First-principles data

[HSE06] Ba4AgAuO4F2 [C2/m, #12]: unit cell volume (24 atoms) = 547.1 Å³, volume per atom = 22.80 Å³
[r2SCAN] NiCu2H [P4/nmm, #129]: unit cell volume = 70.64 Å³, number of formula units Z = 2
[PBEsol] SnHg4SeTe4 [Imm2]: unit cell volume (20 atoms) = 701.4 Å³, volume per atom = 35.07 Å³
[r2SCAN] HgCu2S2Te [P3m1, #156]: unit cell volume (Z = 2) = 264.7 Å³, volume per atom = 22.06 Å³
[r2SCAN] YZnAsO [P4/nmm, #129]: unit cell volume = 137.8 Å³, number of formula units Z = 2, volume per atom = 17.22 Å³
[HSE06] Sc2TiGa [P4/mmm, #123]: unit cell volume (4 atoms) = 79.34 Å³, volume per atom = 19.83 Å³
[r2SCAN+rVV10] RbVSe2 [Fddd, #70]: unit cell volume (64 atoms) = 1939 Å³, volume per atom = 30.29 Å³
[MACE-MPA-0 (machine-learned potential)] Zr4PtCu [P4/mmm]: unit cell volume (6 atoms) = 118.7 Å³
[r2SCAN] Ta3Ru2W [P4/mmm, #123]: unit cell volume (Z = 1) = 96.57 Å³
[r2SCAN] KVO3 [Pbcm, #57]: unit cell volume (Z = 4) = 313.4 Å³
[PET-OMAD-S (machine-learned potential)] HfWSi2C4 [P3m1, #156]: unit cell volume (Z = 1) = 97.55 Å³
[r2SCAN] VCo3Si6 [P-4c2, #116]: unit cell volume = 246.6 Å³, number of formula units Z = 2, volume per atom = 12.33 Å³
[PBE] Ba4Cu2S3 [P-3m1, #164]: unit cell volume (Z = 1) = 275.7 Å³, volume per atom = 30.63 Å³
[optB88-vdW] Ru2PtNiAl4 [P4mm, #99]: unit cell volume (8 atoms) = 107.9 Å³
[CHGNet 0.3.0 (machine-learned potential)] BaMnPtO6 [P312, #149]: unit cell volume = 137.5 Å³, number of formula units Z = 1
[r2SCAN] Nb2WCo4Ag [Pmmm, #47]: unit cell volume (Z = 1) = 107.2 Å³
[r2SCAN] Co9Al2Ga [Immm]: unit cell volume = 272.5 Å³, number of atoms in the cell = 24
[LDA] R8 Si [R-3, #148]: unit cell volume (hexagonal axes, 24 atoms) = 418.3 Å³
[PBEsol] Rb2SnAs2 [Ibam, #72]: unit cell volume (Z = 4) = 716.7 Å³, volume per atom = 35.84 Å³
[PBEsol] NaIO2H2 [Cmcm, #63]: unit cell volume (Z = 4) = 342.3 Å³
[PBE+D3(BJ)] CuBiTe2 [P-4m2, #115]: unit cell volume = 117.0 Å³, number of atoms in the cell = 4
[PBEsol] BiTe [P-3m1]: unit cell volume = 403.6 Å³, number of formula units Z = 6, volume per atom = 33.63 Å³
[HSE06+D3(BJ)] C16H6Cl2N4 [P2_1/c, #14]: unit cell volume (56 atoms) = 640.6 Å³, volume per atom = 11.44 Å³
[MACE-MPA-0 (machine-learned potential)] Ba4Ge2Se4Te3S [Pm]: unit cell volume = 482.1 Å³, number of formula units Z = 1
[PBEsol] AgCo4MnTe2Se6 [R3m]: unit cell volume (hexagonal axes) = 796.7 Å³, number of formula units Z = 3
[HSE12+SOC] ZnHgPb2O6 [R3, #146]: unit cell volume (hexagonal axes) = 388.1 Å³, number of formula units Z = 3
[r2SCAN+rVV10] MnNi2P2 [P-4m2, #115]: unit cell volume (5 atoms) = 73.20 Å³
[WC] YAuTe2 [R-3m, #166]: unit cell volume (hexagonal axes) = 431.9 Å³, number of formula units Z = 3, volume per atom = 35.99 Å³
[r2SCAN] TiW [P4/nmm]: unit cell volume (Z = 2) = 65.68 Å³
[r2SCAN] Hf4Zn3Ga [Pmmm, #47]: unit cell volume (8 atoms) = 142.2 Å³
[r2SCAN] Ba4SnIr2O12 [R-3m]: unit cell volume (hexagonal axes) = 800.9 Å³, number of atoms in the cell = 57
[r2SCAN] BaSrMn4O8 [P-31m, #162]: unit cell volume = 210.1 Å³, number of atoms in the cell = 14